{"compound": "Ti2MoRu", "space_group": "Fm-3m", "method": "mBEEF", "unit cell volume (16 atoms) [Å³]": 237.0, "volume per atom [Å³]": 14.81}
{"compound": "Y5Si3H", "space_group": "P6_3/mcm, no. 193", "method": "r²SCAN", "unit cell volume (18 atoms) [Å³]": 389.2}
{"compound": "Mg2Si", "space_group": "Fm-3m, no. 225", "method": "PBEsol", "unit cell volume [Å³]": 252.8, "number of formula units Z": 4, "volume per atom [Å³]": 21.07}
{"compound": "B2PN", "space_group": "P-4m2, no. 115", "method": "PBE", "unit cell volume [Å³]": 35.06, "number of atoms in the cell": 4, "volume per atom [Å³]": 8.766}
{"compound": "MnLa3ON4", "space_group": "I4/mcm, no. 140", "method": "r²SCAN", "unit cell volume [Å³]": 524.2, "number of atoms in the cell": 36, "volume per atom [Å³]": 14.56}
{"compound": "HoNaFr2Br6", "space_group": "Fm-3m, no. 225", "method": "r2SCAN+rVV10", "unit cell volume [Å³]": 1416, "number of formula units Z": 4}
{"compound": "V2Au", "space_group": "Fmmm", "method": "HSE06", "unit cell volume (12 atoms) [Å³]": 173.2}
{"compound": "Hg2SeTe", "space_group": "P3m1", "method": "PBE", "unit cell volume [Å³]": 135.5, "number of formula units Z": 1}
{"compound": "UCuC2", "space_group": "P4/nmm", "method": "MACE-MPA-0 (machine-learned potential)", "unit cell volume [Å³]": 92.82, "number of atoms in the cell": 8, "volume per atom [Å³]": 11.60}
{"compound": "LuLaCO", "space_group": "R3m, no. 160", "method": "PBEsol", "unit cell volume (hexagonal axes) [Å³]": 192.1, "number of formula units Z": 3}
{"compound": "Pb3Sn3Si2", "space_group": "P3m1, no. 156", "method": "PET-MAD-S 1.6 (machine-learned potential)", "unit cell volume [Å³]": 267.6, "number of atoms in the cell": 8}
{"compound": "SrCaAu2P2", "space_group": "Imm2", "method": "LDA", "unit cell volume (24 atoms) [Å³]": 500.2}
{"compound": "Ni4Zr3Sb2As2", "space_group": "I-42m, no. 121", "method": "r²SCAN", "unit cell volume [Å³]": 412.9, "number of formula units Z": 2}
{"compound": "ScBaGeF", "space_group": "P4/nmm, no. 129", "method": "PBEsol", "unit cell volume (8 atoms) [Å³]": 195.4, "volume per atom [Å³]": 24.43}
{"compound": "V2O", "space_group": "P-3m1", "method": "r²SCAN", "unit cell volume [Å³]": 31.32, "number of atoms in the cell": 3, "volume per atom [Å³]": 10.44}
{"compound": "SbSI", "space_group": "C2/m, no. 12", "method": "rVV10", "unit cell volume [Å³]": 373.9, "number of formula units Z": 4, "volume per atom [Å³]": 31.16}